{"formula": "Sr2Ca2Mg2AsP3", "sg": "Cm, no. 8", "xc": "LDA", "cell volume V [Å³]": 474.4, "number of formula units Z": 2}
{"formula": "ThGa12", "sg": "Fm-3m, no. 225", "xc": "PBEsol", "cell volume V (Z = 4) [Å³]": 1134}
{"formula": "Sr2Sb2O2Se3", "sg": "C2/m, no. 12", "xc": "PBEsol", "cell volume V [Å³]": 417.1, "number of atoms in the cell": 18}
{"formula": "r-boron nitride", "sg": "R3m, no. 160", "xc": "r2SCAN+rVV10", "cell volume V (hexagonal axes, 6 atoms) [Å³]": 52.48}
{"formula": "In2Ga2Se3S", "sg": "Pm, no. 6", "xc": "r2SCAN+SOC", "cell volume V [Å³]": 242.2, "number of atoms in the cell": 8}
{"formula": "columbium", "xc": "revTPSS", "cell volume V [Å³]": 35.95, "number of atoms in the cell": 2}
{"formula": "In6AsS4", "sg": "Cmcm, no. 63", "xc": "r2SCAN", "remark": "doubtful: it relaxed to a cell whose proportions differ from the given one's by over 8%", "cell volume V [Å³]": 1192, "number of formula units Z": 4, "volume per atom [Å³]": 27.08}
{"formula": "Zn2V2Se3S3", "sg": "Pm, no. 6", "xc": "PBEsol", "remark": "doubtful: it relaxed to a cell whose proportions differ from the given one's by over 8%", "cell volume V [Å³]": 187.7, "number of formula units Z": 1}
{"formula": "AuAg3", "sg": "C2/m", "xc": "r2SCAN+D3(BJ)", "cell volume V [Å³]": 135.5, "number of formula units Z": 2}
{"formula": "Pb2HFBr2", "sg": "P-4m2, no. 115", "xc": "r2SCANh", "cell volume V (Z = 1) [Å³]": 132.8, "volume per atom [Å³]": 22.13}
{"formula": "Ti7WN8", "sg": "Fm-3m", "xc": "PBEsol", "cell volume V [Å³]": 599.0, "number of atoms in the cell": 64}
{"formula": "HfZrNb2N4", "sg": "Pmm2, no. 25", "xc": "PET-MAD-S 1.6 (machine-learned potential)", "cell volume V [Å³]": 89.53, "number of formula units Z": 1}
{"formula": "PtPdAgIn", "sg": "Pmmm, no. 47", "xc": "SCAN", "cell volume V (4 atoms) [Å³]": 65.36}
{"formula": "BaPbAl4B4O14", "sg": "Amm2", "xc": "r2SCAN", "cell volume V (48 atoms) [Å³]": 560.2, "volume per atom [Å³]": 11.67}
{"formula": "Bi8Al16TeSe31", "sg": "P1", "xc": "HSEsol", "cell volume V (56 atoms) [Å³]": 1505}
{"formula": "Pr5Ir2O12", "sg": "C2/m, no. 12", "xc": "r2SCAN", "cell volume V [Å³]": 571.9, "number of atoms in the cell": 38, "volume per atom [Å³]": 15.05}
{"formula": "2H-aluminum monophosphide", "xc": "PET-MAD-S 1.6 (machine-learned potential)", "cell volume V (4 atoms) [Å³]": 82.38, "volume per atom [Å³]": 20.59}
{"formula": "Al3InS6", "sg": "R3", "xc": "LDA", "cell volume V (hexagonal axes) [Å³]": 534.7, "number of formula units Z": 3, "volume per atom [Å³]": 17.82}
{"formula": "Al3BC3", "sg": "P6_3/mmc, no. 194", "xc": "r2SCAN", "cell volume V [Å³]": 158.9, "number of formula units Z": 2, "volume per atom [Å³]": 11.35}
{"formula": "PtPd3Te5Se3", "sg": "P1", "xc": "rev-vdW-DF2", "cell volume V [Å³]": 277.0, "number of formula units Z": 1}
{"formula": "Sn2CdTeS2", "sg": "Cmcm, no. 63", "xc": "PET-OMat-S (machine-learned potential)", "cell volume V [Å³]": 652.2, "number of atoms in the cell": 24, "volume per atom [Å³]": 27.17}
{"formula": "SrCaMg4", "sg": "P63mc", "xc": "PET-OMat-S (machine-learned potential)", "cell volume V [Å³]": 356.3, "number of formula units Z": 2, "volume per atom [Å³]": 29.69}
{"formula": "YAg2ScH8", "sg": "I-4, no. 82", "xc": "PBEsol", "cell volume V [Å³]": 236.3, "number of atoms in the cell": 24}
{"formula": "GaAl7Te12", "sg": "Pm, no. 6", "xc": "r2SCAN+rVV10", "cell volume V (20 atoms) [Å³]": 636.0, "volume per atom [Å³]": 31.80}
{"formula": "B5N2P2As", "sg": "Imm2", "xc": "PET-OMat-S+D3(BJ) (machine-learned potential)", "cell volume V [Å³]": 187.8, "number of atoms in the cell": 20, "volume per atom [Å³]": 9.390}
{"formula": "Zn2CdTe3", "sg": "Cmc2_1, no. 36", "xc": "MACE-MPA-0 (machine-learned potential)", "cell volume V (24 atoms) [Å³]": 768.1}
{"formula": "Dy2Ir3Al9", "sg": "Cmcm, no. 63", "xc": "r2SCAN", "cell volume V (56 atoms) [Å³]": 924.0}
{"formula": "LiSi2B", "sg": "P4_2/nmc, no. 137", "xc": "PBEsol", "cell volume V (32 atoms) [Å³]": 406.7}
{"formula": "AlGaPAs", "sg": "I2_12_12_1, no. 24", "xc": "GFN1-xTB (tight binding)", "cell volume V [Å³]": 355.3, "number of atoms in the cell": 16}
{"formula": "Pr3SbO7", "sg": "Cmcm", "xc": "r2SCAN", "cell volume V (Z = 4) [Å³]": 647.7}
{"formula": "Y6Zn3HgIn2", "sg": "I4mm, no. 107", "xc": "PBEsol", "cell volume V [Å³]": 565.1, "number of formula units Z": 2}
{"formula": "beta-lead(II) tellurite", "xc": "HSE06+D3", "cell volume V [Å³]": 328.8, "number of atoms in the cell": 20}